Calculated properties

| compound | symmetry | case | method | adsorption energy of H by RPBE [eV] |
|---|---|---|---|---|
| Pd₄Tm₃Ge₄ | Immm | (121) surface | RPBE | -0.23 |